Calculations on the (011) Ca2Pt2Cd surface [Immm, no. 71] (outermost layer a half layer of Cd, subsurface Pt) with r2SCAN meta-GGA yield an outer atoms move out from slab middle (Cd) of -0.01 Å.